Ni$_3$Zn$_2$Ge (P-3m1, trigonal) by DFT-r2SCAN => worst-axis ρ$_{0λ}$ 8.17 ×10⁻¹⁶ Ω m²
YAg$_6$Al$_6$ (Immm, orthorhombic) by DFT-r2SCAN => worst-axis ρ$_{0λ}$ 20.5 ×10⁻¹⁶ Ω m²
Zr5Zn2 (C2/c) by DFT-r2SCAN => worst-axis ρ$_{0λ}$ 39.8 ×10⁻¹⁶ Ω m²
Sr$_2$ZnAl (R3m, rhombohedral) by r2SCAN+rVV10 => worst-axis ρ$_{0λ}$ 22.2 ×10⁻¹⁶ Ω m², degree of transport spin polarisation -6 %